Simulation summary

Electron carriers in Au₂BaO₄ [I4₁/a, tetragonal] was studied in HSE06 + spin-orbit coupling (remark: The electrons are so heavy that they may hop rather than move in bands, which the calculation assumes), where its Seebeck coefficient at 600 K (doping 1e+18 per cm³) equals -777 μV/K, its Seebeck coefficient at 600 K (doping 1e+19 per cm³) equals -578 μV/K, its Seebeck coefficient at 600 K (doping 1e+20 per cm³) equals -380 μV/K and its Seebeck coefficient at 600 K (doping 1e+21 per cm³) equals -181 μV/K.

Electron carriers in AgYBaSe₃ [Cmcm, orthorhombic] was studied in HSE06 + spin-orbit coupling, where its Seebeck coefficient at 600 K (doping 1e+18 per cm³) equals -537 μV/K, its Seebeck coefficient at 600 K (doping 1e+19 per cm³) equals -340 μV/K, its Seebeck coefficient at 600 K (doping 1e+20 per cm³) equals -159 μV/K and its Seebeck coefficient at 600 K (doping 1e+21 per cm³) equals -47 μV/K.

Within r2SCAN + spin-orbit coupling, valence-band holes in CaS₃O₁₀ [P2₁/c, monoclinic] (remark: The holes are so heavy that they may hop rather than move in bands, which the calculation assumes) is found to have a Seebeck coefficient at 600 K (doping 1e+18 per cm³) of 758 μV/K, a Seebeck coefficient at 600 K (doping 1e+19 per cm³) of 560 μV/K, a Seebeck coefficient at 600 K (doping 1e+20 per cm³) of 361 μV/K and a Seebeck coefficient at 600 K (doping 1e+21 per cm³) of 159 μV/K.

Within HSE06 + spin-orbit coupling, valence-band holes in GaCuI₄ [I-4, tetragonal] is found to have a Seebeck coefficient at 600 K (doping 1e+18 per cm³) of 643 μV/K, a Seebeck coefficient at 600 K (doping 1e+19 per cm³) of 445 μV/K, a Seebeck coefficient at 600 K (doping 1e+20 per cm³) of 254 μV/K and a Seebeck coefficient at 600 K (doping 1e+21 per cm³) of 98 μV/K.

Electron carriers in Sr₃P₁₄ [P2₁/c, monoclinic] was studied in r2SCAN + spin-orbit coupling, where its Seebeck coefficient at 600 K (doping 1e+18 per cm³) equals -720 μV/K, its Seebeck coefficient at 600 K (doping 1e+19 per cm³) equals -521 μV/K, its Seebeck coefficient at 600 K (doping 1e+20 per cm³) equals -323 μV/K and its Seebeck coefficient at 600 K (doping 1e+21 per cm³) equals -132 μV/K.

Within r2SCAN + spin-orbit coupling, valence-band holes in monoclinic WNb₁₂O₃₃ (remark: The holes are so heavy that they may hop rather than move in bands, which the calculation assumes) is found to have a Seebeck coefficient at 600 K (doping 1e+18 per cm³) of 769 μV/K, a Seebeck coefficient at 600 K (doping 1e+19 per cm³) of 571 μV/K, a Seebeck coefficient at 600 K (doping 1e+20 per cm³) of 373 μV/K and a Seebeck coefficient at 600 K (doping 1e+21 per cm³) of 183 μV/K.

Within r2SCAN + spin-orbit coupling, electrons in SnTaNbO6 [Cm] is found to have a Seebeck coefficient at 600 K (doping 1e+18 per cm³) of -657 μV/K, a Seebeck coefficient at 600 K (doping 1e+19 per cm³) of -460 μV/K, a Seebeck coefficient at 600 K (doping 1e+20 per cm³) of -266 μV/K and a Seebeck coefficient at 600 K (doping 1e+21 per cm³) of -105 μV/K.

Within r2SCAN + spin-orbit coupling, valence-band holes in Bi₂MgCa₂ [Cmc2₁, orthorhombic] (remark: The undoped crystal's own electrons and holes change the coefficient by 10 μV/K or more up to 10¹⁸ per cm³ at 300 K, up to 10¹⁹ at 600 K and up to 10¹⁹ at 900 K, and the second set's often at heavier doping and lower temperature too. Those values, of which some even have their sign reversed, hang on the gap, and on giving electrons and holes the same relaxation time. r2SCAN usually makes a gap too narrow. HSE06 gives these bands a gap of 0.20 eV) is found to have a Seebeck coefficient at 600 K (doping 1e+18 per cm³) of 38 μV/K, a Seebeck coefficient at 600 K (doping 1e+19 per cm³) of 165 μV/K and a Seebeck coefficient at 600 K (doping 1e+20 per cm³) of 96 μV/K.

Electron carriers in ZnCu₂SiTe₃S [Cm, monoclinic] was studied in HSE06 + spin-orbit coupling, where its Seebeck coefficient at 600 K (doping 1e+18 per cm³) equals -431 μV/K, its Seebeck coefficient at 600 K (doping 1e+19 per cm³) equals -243 μV/K and its Seebeck coefficient at 600 K (doping 1e+20 per cm³) equals -108 μV/K.

Within r2SCAN + spin-orbit coupling, valence-band holes in laurionite-type barium chloride hydroxide is found to have a Seebeck coefficient at 600 K (doping 1e+18 per cm³) of 812 μV/K, a Seebeck coefficient at 600 K (doping 1e+19 per cm³) of 614 μV/K, a Seebeck coefficient at 600 K (doping 1e+20 per cm³) of 416 μV/K and a Seebeck coefficient at 600 K (doping 1e+21 per cm³) of 219 μV/K.

Valence-band holes in V₃AgO₈ [P2₁/m, monoclinic] was studied in HSE06 + spin-orbit coupling (remark: The holes are so heavy that they may hop rather than move in bands, which the calculation assumes), where its Seebeck coefficient at 600 K (doping 1e+18 per cm³) equals 804 μV/K, its Seebeck coefficient at 600 K (doping 1e+19 per cm³) equals 606 μV/K, its Seebeck coefficient at 600 K (doping 1e+20 per cm³) equals 407 μV/K and its Seebeck coefficient at 600 K (doping 1e+21 per cm³) equals 206 μV/K.

Electron carriers in Bi₂Ba₄O₉ [P-1, triclinic] was studied in HSE06 + spin-orbit coupling, where its Seebeck coefficient at 600 K (doping 1e+18 per cm³) equals -563 μV/K, its Seebeck coefficient at 600 K (doping 1e+19 per cm³) equals -367 μV/K, its Seebeck coefficient at 600 K (doping 1e+20 per cm³) equals -183 μV/K and its Seebeck coefficient at 600 K (doping 1e+21 per cm³) equals -47 μV/K.

Within HSE06 + spin-orbit coupling, valence-band holes in AlBiAsO₆ [P-31c, trigonal] is found to have a Seebeck coefficient at 600 K (doping 1e+18 per cm³) of 5 μV/K, a Seebeck coefficient at 600 K (doping 1e+19 per cm³) of 5 μV/K, a Seebeck coefficient at 600 K (doping 1e+20 per cm³) of 7 μV/K and a Seebeck coefficient at 600 K (doping 1e+21 per cm³) of 24 μV/K.

Electron carriers in Zn₂Ba₂Sb₂O [P6₃/mmc, hexagonal] was studied in r2SCAN + spin-orbit coupling (remark: The undoped crystal's own electrons and holes change the coefficient by 10 μV/K or more up to 10¹⁸ per cm³ at 900 K, and the second set's often at heavier doping and lower temperature too. Those values hang on the gap, and on giving electrons and holes the same relaxation time. r2SCAN usually makes a gap too narrow. HSE06 gives these bands a gap of 0.85 eV), where its Seebeck coefficient at 600 K (doping 1e+18 per cm³) equals -568 μV/K, its Seebeck coefficient at 600 K (doping 1e+19 per cm³) equals -374 μV/K, its Seebeck coefficient at 600 K (doping 1e+20 per cm³) equals -188 μV/K and its Seebeck coefficient at 600 K (doping 1e+21 per cm³) equals -60 μV/K.

Within r2SCAN + spin-orbit coupling, valence-band holes in Ga₃Co [P4₂/mnm, tetragonal] (remark: The undoped crystal's own electrons and holes change the coefficient by 10 μV/K or more up to 10²¹ per cm³ at 300 K, up to 10²¹ at 600 K and up to 10²¹ at 900 K, and the second set's often at heavier doping and lower temperature too. Those values, of which some even have their sign reversed, hang on the overlap, and on giving electrons and holes the same relaxation time) is found to have a Seebeck coefficient at 600 K (doping 1e+18 per cm³) of -16 μV/K, a Seebeck coefficient at 600 K (doping 1e+19 per cm³) of -16 μV/K, a Seebeck coefficient at 600 K (doping 1e+20 per cm³) of -16 μV/K and a Seebeck coefficient at 600 K (doping 1e+21 per cm³) of -18 μV/K.

Electron carriers in Mo₃Zn₂O₈ [P6₃mc, hexagonal] was studied in HSE06 + spin-orbit coupling (remark: The electrons are so heavy that they may hop rather than move in bands, which the calculation assumes), where its Seebeck coefficient at 600 K (doping 1e+18 per cm³) equals -826 μV/K, its Seebeck coefficient at 600 K (doping 1e+19 per cm³) equals -627 μV/K, its Seebeck coefficient at 600 K (doping 1e+20 per cm³) equals -428 μV/K and its Seebeck coefficient at 600 K (doping 1e+21 per cm³) equals -227 μV/K.